orthorhombic NiSbAs [Pmn2_1, #31]
functional: r²SCAN
ρλ product along the least favorable axis: 17.8 ×10⁻¹⁶ Ω m²

orthorhombic Sc5TiAu6 [Immm, #71]
functional: r²SCAN
ρλ product along the least favorable axis: 14.4 ×10⁻¹⁶ Ω m²
transport spin polarisation: -29 %

orthorhombic Sr3Pt5Al6 [Pmmn, #59]
functional: r²SCAN
ρλ product along the least favorable axis: 56.6 ×10⁻¹⁶ Ω m²

tetragonal Ag4Zn [I4/mmm, #139]
functional: r²SCAN
ρλ product along the least favorable axis: 9.67 ×10⁻¹⁶ Ω m²

tetragonal La2Au3Al4Si [P-4m2, #115]
functional: r²SCAN
ρλ product along the least favorable axis: 34.0 ×10⁻¹⁶ Ω m²

orthorhombic SmAuAs2 [Cmce, #64]
functional: r²SCAN
ρλ product along the least favorable axis: 258 ×10⁻¹⁶ Ω m²

Cu2Zn5 [C2/c]
functional: r²SCAN
ρλ product along the least favorable axis: 9.91 ×10⁻¹⁶ Ω m²

tetragonal ScFeRh4Ga2 [P4/mmm, #123]
functional: r²SCAN
ρλ product along the least favorable axis: 70.5 ×10⁻¹⁶ Ω m²

YZrCo6B4 [Pmmm]
functional: r²SCAN
ρλ product along the least favorable axis: 46.4 ×10⁻¹⁶ Ω m²
transport spin polarisation: 19 %

tetragonal YSc2Rh3 [P4/mmm, #123]
functional: r²SCAN
ρλ product along the least favorable axis: 17.6 ×10⁻¹⁶ Ω m²

tetragonal ScHfP2 [I4_1/amd, #141]
functional: r²SCAN
ρλ product along the least favorable axis: 16.7 ×10⁻¹⁶ Ω m²

orthorhombic V5As [Cmmm, #65]
functional: r²SCAN
ρλ product along the least favorable axis: 18.4 ×10⁻¹⁶ Ω m²
transport spin polarisation: 13 %

tetragonal SrNbRuAs2 [I-4m2, #119]
functional: r²SCAN
ρλ product along the least favorable axis: 127 ×10⁻¹⁶ Ω m²

Ti5CrGa2 [P-4m2]
functional: r²SCAN
ρλ product along the least favorable axis: 27.5 ×10⁻¹⁶ Ω m²

orthorhombic Nb15Mo [Cmmm, #65]
functional: r²SCAN
ρλ product along the least favorable axis: 6.59 ×10⁻¹⁶ Ω m²

monoclinic AgIn4Ga5 [C2, #5]
functional: r²SCAN
ρλ product along the least favorable axis: 14.1 ×10⁻¹⁶ Ω m²

Hf4Mn3Ru [P4/mmm]
functional: r²SCAN
ρλ product along the least favorable axis: 35.5 ×10⁻¹⁶ Ω m²
transport spin polarisation: -7 %

rhombohedral La3PdPt2 [R-3c, #167]
functional: r²SCAN
ρλ product along the least favorable axis: 23.5 ×10⁻¹⁶ Ω m²

hexagonal LaNi3PtB [P6/mmm, #191]
functional: r²SCAN
ρλ product along the least favorable axis: 37.2 ×10⁻¹⁶ Ω m²

tetragonal Y2HfPt9 [P4/mmm, #123]
functional: r²SCAN
ρλ product along the least favorable axis: 18.3 ×10⁻¹⁶ Ω m²

tetragonal RuRhAl2 [P4/mmm, #123]
functional: r²SCAN
ρλ product along the least favorable axis: 11.3 ×10⁻¹⁶ Ω m²

tetragonal TiTaPt2 [P4/mmm, #123]
functional: r²SCAN
ρλ product along the least favorable axis: 9.12 ×10⁻¹⁶ Ω m²
transport spin polarisation: 2 %

LaAu4Si2 [Cmmm]
functional: r²SCAN
ρλ product along the least favorable axis: 15.3 ×10⁻¹⁶ Ω m²

V2CrNi6 [C2/m]
functional: r²SCAN
ρλ product along the least favorable axis: 22.5 ×10⁻¹⁶ Ω m²